* Na5 O10 Ru3 in C2/m: r2SCAN density ρ 4.20 g/cc, E_compound − E_competing phases 54 meV atom⁻¹, atomisation energy per atom 4.37 eV atom⁻¹
* Ag3 F3 O3 W1 in R3: r2SCAN density ρ 7.25 g/cc, E_compound − E_competing phases -24 meV atom⁻¹, atomisation energy per atom 4.42 eV atom⁻¹
* Be4 N4 Si1 in I2_13: r2SCAN density ρ 2.97 g/cc, E_compound − E_competing phases 29 meV atom⁻¹, atomisation energy per atom 5.61 eV atom⁻¹
* tetragonal NbRu: r2SCAN density ρ 10.18 g/cc, E_compound − E_competing phases 94 meV atom⁻¹, atomisation energy per atom 6.56 eV atom⁻¹, N(E_F) 1.13 per eV per atom
* BaRh2Zn in R-3m: r2SCAN density ρ 8.87 g/cc, E_compound − E_competing phases 35 meV atom⁻¹, atomisation energy per atom 3.92 eV atom⁻¹, N(E_F) 0.55 per eV per atom
* Ge1 Hf1 N2 in R3m: PBE density ρ 8.05 g/cc, E_compound − E_competing phases 338 meV atom⁻¹, atomisation energy per atom 5.76 eV atom⁻¹
* Au2 Hg1 In3 Y3 in P-62m: r2SCAN density ρ 9.48 g/cc, atomisation energy per atom 3.74 eV atom⁻¹, N(E_F) 0.27 per eV per atom
* CsSbF6 in R-3: PBE density ρ 3.71 g/cc, E_compound − E_competing phases -124 meV atom⁻¹, atomisation energy per atom 3.86 eV atom⁻¹